Within r²SCAN with spin–orbit coupling, LiGaP2Se6 [P-31c] is found to have a valence-band spin-splitting energy of 0.00 meV, a valence-band spin-splitting coefficient α of 0.00 eV Å, a conduction-electron spin splitting of 0.00 meV and a conduction band spin splitting parameter α_c of 0.00 eV Å.